| crystal | space group | system | theory | result |
|---|---|---|---|---|
| Zr2Zn | No. 139 | (105) face | r2SCAN+rVV10 | E_vac − EF 3.87 eV |
| Ba2Mg6PdZn | No. 225 | - | r²SCAN | Ba local moment 0.19 Bohr magnetons; Pd local moment 0.09 Bohr magnetons; Zn local moment -0.04 Bohr magnetons |
| Fe2NiH | I4mm | transition: Curie | r2SCAN linear response, Monte Carlo | TC (linear response) 1677 K |
| Ag6SbF12 | No. 148 | - | r²SCAN | C11 57.9 GPa; C12 48.6 GPa; C13 36.4 GPa; C33 56.3 GPa; C44 2.4 GPa; C14 0.3 GPa |